DFT results

## monoclinic AgAuBa [C2/m, No. 12]
LDA results
cell volume: 321.2 Å³
number of atoms in the cell: 12

## orthorhombic Au$_3$Sc [Pmmn, No. 59]
r2SCAN results
cell volume: 143.5 Å³
number of atoms in the cell: 8

## orthorhombic PdNa$_2$ClBr$_3$ [Amm2, No. 38]
PBEsol results
cell volume: 371.4 Å³
number of atoms in the cell: 14
volume per atom: 26.53 Å³

## Ti4Hf4CN7 [Amm2]
PBEsol results
cell volume: 336.3 Å³
number of atoms in the cell: 32